Simulation summary

[r²SCAN] monoclinic Y₆Co₃Ni (Cm): B0 = 55 GPa
[r²SCAN] YSc2ZrN4 (R3m): color coordinate L* = 43, a* (CIELAB colour) = -11, b* = -22, C* (CIELAB color) = 24
[PBEsol] MgSc3Mn2 (P4/mmm), on the lattice of MgSc3Ru2: magnetic moment = 0.52 μB per atom
[HSE06] CsNaSeO4 (P63): computed minimum direct band gap = 5.92 eV, computed band gap with SOC = 5.86 eV